According to DFT (r2SCAN), TmRh2Si2 (I4/mmm) has a CIELAB lightness L* of 79, a colour parameter a* of -4, a b* of 10 and a chroma in the CIE L*a*b* colour space of 11.
At the DFT (r2SCAN) level, Mn₂Ge (P6₃/mmc, hexagonal) shows a temperature derivative of thermal pressure in the a direction at 300 K of 4.1 MPa/K, a b-axis thermal pressure coefficient at 300 K of 4.1 MPa/K and a compressive thermal stress along c per unit temperature rise in a fixed cell at 300 K of 5.0 MPa/K.
According to DFT (r2SCAN), ErPd₂Si₂ (I4/mmm, tetragonal) has a density of states at the Fermi level of 0.42 per eV per atom.
At the r²SCAN with HSE06 band edges level, a cobalt distannide/aluminum antimonide (110) Schottky contact (remark: this method failed its lab check) shows an electron Schottky barrier of 1.02 eV and a hole Schottky barrier of 0.55 eV.